Calculated properties

At the r2SCAN level, MgZn (P63/mmc) shows a solar absorptance αs (flat surface) of 16 %, a plasmonic FOM (−Re ε/Im ε) at 300 nm of 3.73, an optical reflectivity at a wavelength of 300 nm of 85 %, a T_vis (daylight, 10 nm thick film) of 14 % and a reflectance difference between polarizations at 300 nm of 0 points.

According to r2SCAN, tetragonal LiMg2In2 (I4/mmm, tetragonal) has a solar absorptance αs (flat surface) of 18 %, a plasmonic FOM (−Re ε/Im ε) at 300 nm of 2.77, an optical reflectivity at a wavelength of 300 nm of 80 %, a T_vis (daylight, 10 nm thick film) of 18 %, a reflectance difference between polarizations at 300 nm of 9 points and a ratio of the second-largest to the largest principal plasma energy of 1.

According to r2SCAN+rVV10, orthorhombic Ba2Hg2Zn (Immm, orthorhombic) has a solar absorptance αs (flat surface) of 39 %, a plasmonic FOM (−Re ε/Im ε) at 555 nm of 1.10, an optical reflectivity at a wavelength of 555 nm of 62 %, a T_vis (daylight, 10 nm thick film) of 48 %, a reflectance difference between polarizations at 555 nm of 39 points and a ratio of the second-largest to the largest principal plasma energy of 0.80.

At the r2SCAN level, monoclinic hafnium tritelluride (C2/m, monoclinic) shows a solar absorptance αs (flat surface) of 50 %, a plasmonic FOM (−Re ε/Im ε) at 633 nm of 0.00, an optical reflectivity at a wavelength of 633 nm of 43 % and a T_vis (daylight, 10 nm thick film) of 30 %.

According to r2SCAN, alpha-thorium disilicide has a solar absorptance αs (flat surface) of 31 %, a plasmonic FOM (−Re ε/Im ε) at 633 nm of 0.82, an optical reflectivity at a wavelength of 633 nm of 69 %, a reflectance difference between polarizations at 633 nm of 23 points and a ratio of the second-largest to the largest principal plasma energy of 0.84.

At the r2SCAN level, orthorhombic LiCaGa (Pnma, orthorhombic) shows a solar absorptance αs (flat surface) of 43 %, a plasmonic FOM (−Re ε/Im ε) at 350 nm of 0.79, an optical reflectivity at a wavelength of 350 nm of 58 %, a T_vis (daylight, 10 nm thick film) of 18 %, a reflectance difference between polarizations at 350 nm of 7 points and a ratio of the second-largest to the largest principal plasma energy of 0.98.

According to r2SCAN, LuIrAl (Pnma) has a solar absorptance αs (flat surface) of 42 %, a plasmonic FOM (−Re ε/Im ε) at 633 nm of 0.11, an optical reflectivity at a wavelength of 633 nm of 55 % and a T_vis (daylight, 10 nm thick film) of 29 %.

At the r2SCAN level, orthorhombic SrHg2 (Imma, orthorhombic) shows a solar absorptance αs (flat surface) of 39 %, a plasmonic FOM (−Re ε/Im ε) at 555 nm of 0.45, an optical reflectivity at a wavelength of 555 nm of 50 %, a T_vis (daylight, 10 nm thick film) of 33 %, a reflectance difference between polarizations at 555 nm of 38 points and a ratio of the second-largest to the largest principal plasma energy of 0.90.

According to r2SCAN+rVV10, orthorhombic Y2B3C2 (Cmmm, orthorhombic) has a solar absorptance αs (flat surface) of 53 %, a plasmonic FOM (−Re ε/Im ε) at 633 nm of 0.00, an optical reflectivity at a wavelength of 633 nm of 37 %, a T_vis (daylight, 10 nm thick film) of 51 %, a reflectance difference between polarizations at 633 nm of 18 points and a ratio of the second-largest to the largest principal plasma energy of 0.83.

According to r2SCAN+rVV10, orthorhombic NaSc4Se5 (Immm, orthorhombic) has a solar absorptance αs (flat surface) of 56 %, a plasmonic FOM (−Re ε/Im ε) at 633 nm of 0.00, an optical reflectivity at a wavelength of 633 nm of 21 %, a T_vis (daylight, 200 nm thick film) of 10 % and a reflectance difference between polarizations at 633 nm of 22 points.

According to r2SCAN, triclinic Au9Cd2 (P-1, triclinic) has a solar absorptance αs (flat surface) of 17 %, a plasmonic FOM (−Re ε/Im ε) at 633 nm of 5.90, an optical reflectivity at a wavelength of 633 nm of 92 %, a T_vis (daylight, 10 nm thick film) of 60 %, a reflectance difference between polarizations at 633 nm of 1 points and a ratio of the second-largest to the largest principal plasma energy of 0.96.

According to r2SCAN, cubic AcPt2 (Fd-3m, cubic) has a solar absorptance αs (flat surface) of 43 %, a plasmonic FOM (−Re ε/Im ε) at 633 nm of 0.30, an optical reflectivity at a wavelength of 633 nm of 64 %, a T_vis (daylight, 10 nm thick film) of 30 %, a reflectance difference between polarizations at 633 nm of 0 points and a ratio of the second-largest to the largest principal plasma energy of 1.

At the r2SCAN level, cubic LiPd4Al3 (Im-3m, cubic) shows a solar absorptance αs (flat surface) of 25 %, a plasmonic FOM (−Re ε/Im ε) at 800 nm of 4.95, an optical reflectivity at a wavelength of 800 nm of 92 %, a T_vis (daylight, 10 nm thick film) of 56 %, a reflectance difference between polarizations at 800 nm of 0 points and a ratio of the second-largest to the largest principal plasma energy of 1.

At the r2SCAN+rVV10 level, hexagonal BaSi3 (P63/mmc, hexagonal) shows a solar absorptance αs (flat surface) of 47 %, a plasmonic FOM (−Re ε/Im ε) at 555 nm of 0.00, an optical reflectivity at a wavelength of 555 nm of 50 % and a reflectance difference between polarizations at 555 nm of 32 points.

At the r2SCAN level, cubic LiPtSb (F-43m, cubic) shows a solar absorptance αs (flat surface) of 23 %, a plasmonic FOM (−Re ε/Im ε) at 633 nm of 3.37, an optical reflectivity at a wavelength of 633 nm of 86 %, a T_vis (daylight, 10 nm thick film) of 62 %, a reflectance difference between polarizations at 633 nm of 0 points and a ratio of the second-largest to the largest principal plasma energy of 1.

At the r2SCAN level, Nb3GaB5 (P-62m) shows a solar absorptance αs (flat surface) of 32 %, a plasmonic FOM (−Re ε/Im ε) at 633 nm of 0.75 and an optical reflectivity at a wavelength of 633 nm of 68 %.